First-principles data

* CuAlSe1.25Te0.75 [I-42d], random substitutional alloy: DFT-HSE06 conduction band edge near k = (0.06, 0, 1) relative to the VBM 2.50 eV
* Al0.25Ga1.75Se3 [Cc], random substitutional alloy: DFT-HSE06 conduction band edge near k = (0.36, 1, −0.37) relative to the VBM 2.48 eV, Ec(k) − E_VBM at zone-boundary k = (0.5, 0.5, −0.5) 2.60 eV